{"formula": "Al6NP4As", "sg": "P3m1", "xc": "DFT (r2SCAN)", "conventional cell volume (12 atoms) [Å³]": 229.0}
{"formula": "YSAG (yttrium scandium aluminum garnet)", "xc": "MS2", "conventional cell volume (160 atoms) [Å³]": 1872}
{"formula": "LaTlSTe", "sg": "R3m", "xc": "optB88-vdW", "conventional cell volume (hexagonal axes, 12 atoms) [Å³]": 401.6}
{"formula": "orthorhombic AlN3Sc2", "sg": "Cmcm", "xc": "HISS+SOC", "conventional cell volume [Å³]": 247.4, "number of atoms in the cell": 24}
{"formula": "tetragonal Ag2Ga2La", "sg": "I4/mmm", "xc": "DFT (r2SCAN)", "conventional cell volume [Å³]": 210.6, "number of atoms in the cell": 10}
{"formula": "tetragonal diplatinum silicide", "xc": "DFT (r2SCAN)", "conventional cell volume (Z = 2) [Å³]": 86.70}
{"formula": "tetragonal AgAuCdS4Si", "sg": "I-4", "xc": "MACE-MPA-0 (machine-learned potential)", "conventional cell volume [Å³]": 362.6, "number of atoms in the cell": 16}
{"formula": "tetragonal Ir4Si3TiY2", "sg": "P-4m2", "xc": "DFT (r2SCAN)", "conventional cell volume (10 atoms) [Å³]": 170.2, "volume per atom [Å³]": 17.02}
{"formula": "trigonal O6Tm2W", "sg": "P312", "xc": "DFT (PBE)", "conventional cell volume (9 atoms) [Å³]": 120.1}
{"formula": "trigonal Co5Cu4Ni", "sg": "P3m1", "xc": "DFT (r2SCAN)", "conventional cell volume [Å³]": 110.5, "number of atoms in the cell": 10}
{"formula": "MgGaF5", "sg": "C2/c", "xc": "MACE-MPA-0 (machine-learned potential)", "conventional cell volume [Å³]": 348.6, "number of formula units Z": 4}
{"formula": "cubic Fe3Zn", "sg": "Fm-3m", "xc": "DFT (r2SCAN)", "conventional cell volume (Z = 4) [Å³]": 194.2}